Computed values

| formula | symmetry | system | theory | remark | result |
|---|---|---|---|---|---|
| AgCaF6Sc | P4_2nm | conduction electrons | r2SCAN + spin-orbit coupling | - | Seebeck coefficient at 900 K and a carrier concentration of 1e+18 cm⁻³ -587 uV/K; Seebeck coefficient at 900 K and a carrier concentration of 1e+19 cm⁻³ -389 uV/K; Seebeck coefficient at 900 K and a carrier concentration of 1e+20 cm⁻³ -200 uV/K; Seebeck coefficient at 900 K and a carrier concentration of 1e+21 cm⁻³ -57 uV/K |
| Ti2Pd3Cu4 | C2/m | - | r2SCAN | - | modulus of rigidity (G) 62.2 GPa; E 167 GPa; Poisson's ratio ν 0.34; theoretical density 9.13 g/cm3; inverse volume compressibility 172 GPa; universal anisotropy 0.93 |
| KMgP3O9 | R3 | - | r2SCAN shifted to the HSE06 gap | - | RI (long-wavelength limit) 1.49; high-frequency relative permittivity 2.22; refractive index at a wavelength of 589 nm 1.50; birefringence Δn at long wavelengths 0.013; Δn at 589 nm 0.013; Abbe number (ν_d) 85 |
| K2Be2PAs | P-6m2 | - | r2SCAN | - | wavenumber of the lowest-lying optical phonon at the Brillouin zone centre (negative if imaginary) 76.09 cm⁻¹; orientation-averaged phonon thermal conductivity at 300 K 11.69 W/m-K; κ_L (⊥ c, 300 K) 16.18 W/m-K; c-axis lattice thermal conductivity at 300 K 2.701 W/m-K; average lattice thermal conductivity of the isotopically pure crystal at 300 K 11.88 W/m-K |
| tetragonal Cu2ZnGeS4(001)/trigonal SrMg2As2(0001) interface | - | - | r2SCAN+rVV10 | - | interface separation energy 0.963 J/m2; shortest interatomic distance across the interface 2.32 Å; interfacial dipole energy 0.634 eV |
| ordered Mg0.75Zn0.25Se0.5Te0.5 | R3m | in the Cd3ZnSe2Te2 lattice | PBEsol | - | wavenumber of the lowest-lying optical phonon at the Brillouin zone centre (negative if imaginary) 34.09 cm⁻¹ |
| CaRhSb | Pnma | - | r2SCAN | - | E_f -0.9 eV per atom |
| Br6IPa | C2/m | - | r2SCAN+rVV10 shifted to the HSE06 gap | - | index of refraction at 589 nm along a principal axis tilted 10° from a 1.91; refractive index n along [010] at λ = 589 nm 1.99; refractive index at 589 nm nearly normal to the ab plane 2.62 |
| Ba3Al2Sn2 | Immm | - | r2SCAN | - | mean vibrational wavenumber of the Ba sublattice 74 cm⁻¹; mean vibrational wavenumber of the Al sublattice 214 cm⁻¹; mean vibrational wavenumber of the Sn sublattice 93 cm⁻¹ |
| CdI2-type nickel dioxide | - | - | r2SCAN+U+rVV10 | - | rate of change of the band gap with pressure -75.4 meV/GPa; calculated band gap volume deformation potential 3.27 eV; calculated dE_g^dir/d ln V 2.53 eV; inverse volume compressibility 43.4 GPa |
| CdCoFeF6 | P42nm | - | r2SCAN+U | - | number of 4d electrons per cadmium atom in filled states 9.9; occupied Cd 4d band centre relative to the VBM -7.69 eV; number of 3d electrons per cobalt atom in filled states 7.1; occupied Co 3d band centre relative to the VBM -3.42 eV; number of 3d electrons per iron atom in filled states 6.1; occupied Fe 3d band centre relative to the VBM -3.28 eV |
| Al4AsBP4 | R3m | - | PET-OMat-S (machine-learned potential) | without LO-TO splitting | ω_max(Γ) 700 cm⁻¹ |